When D019 MoCo₃ [P6₃/mmc, no. 194] is calculated with PBEsol+DMFT, the largest lasting magnetic moment of any d shell in the paramagnetic regime is 0.260 Bohr magnetons, the largest instantaneous d-shell moment m_inst is 1.770 Bohr magnetons and the ratio of the quasiparticle effective mass to the band mass is 1.566.
When Cr₂FeAl [Pmmm, no. 47] (-2.4% (001) biaxial strain) is calculated with PBEsol+DMFT, the largest lasting magnetic moment of any d shell in the paramagnetic regime is 0.405 Bohr magnetons, the largest instantaneous d-shell moment m_inst is 1.994 Bohr magnetons and the ratio of the quasiparticle effective mass to the band mass is 1.451.
When Nb₂Ta₂AlGa [P6̄m2, no. 187] (superlattice, 1/1 stacking) is calculated with PBEsol+DMFT, the largest lasting magnetic moment of any d shell in the paramagnetic regime is 0.122 Bohr magnetons, the largest instantaneous d-shell moment m_inst is 1.747 Bohr magnetons and the ratio of the quasiparticle effective mass to the band mass is 1.054.
When Ti₂Pt [I4/mmm, no. 139] is calculated with PBEsol+DMFT, the largest lasting magnetic moment of any d shell in the paramagnetic regime is 0.101 Bohr magnetons, the largest instantaneous d-shell moment m_inst is 1.631 Bohr magnetons and the ratio of the quasiparticle effective mass to the band mass is 1.131.
When TaNbCo₂Si₂ [P4̄m2, no. 115] is calculated with PBEsol+DMFT, the largest lasting magnetic moment of any d shell in the paramagnetic regime is 0.050 Bohr magnetons and the largest instantaneous d-shell moment m_inst is 1.714 Bohr magnetons.
When a neutral Sc vacancy in MgScRh4 [F-43m] (24-atom cell) is calculated with PBEsol+DMFT, the largest lasting magnetic moment of any d shell in the paramagnetic regime is 0.131 Bohr magnetons and the largest instantaneous d-shell moment m_inst is 1.229 Bohr magnetons.
When CoPdNi₃ [Imm2, no. 44] (uniaxial strain ε = -1.2% along [001]) is calculated with PBEsol+DMFT, the largest lasting magnetic moment of any d shell in the paramagnetic regime is 1.509 Bohr magnetons, the largest instantaneous d-shell moment m_inst is 1.843 Bohr magnetons and the ratio of the quasiparticle effective mass to the band mass is 3.130.
When NbCo₃Si₂ [P4/mmm, no. 123] (with the lattice vectors of NbCo₃Ge₂) is calculated with PBEsol+DMFT, the largest lasting magnetic moment of any d shell in the paramagnetic regime is 0.274 Bohr magnetons, the largest instantaneous d-shell moment m_inst is 1.738 Bohr magnetons and the ratio of the quasiparticle effective mass to the band mass is 1.501.